DFT results

According to DFT (r2SCAN), Ru2TaO6 (P4_2/mnm) has a noncollinear (NCL) energy gain ΔE vs. the lowest collinear (CL) state of 0.0 meV per magnetic atom, an energy gain of noncollinear order at fixed geometry of 0.0 meV per magnetic atom, an energy gain of noncoplanar order over the lowest coplanar or collinear state of 0.0 meV per magnetic atom, an energy gain of the lowest magnetic state found (collinear or noncollinear) over the trial's own order of 0.0 meV per magnetic atom, a net magnetization per magnetic atom after relaxation of the spin directions of 0.00 μ_B and a magnetization allowing for noncollinear spins of 0.00 T.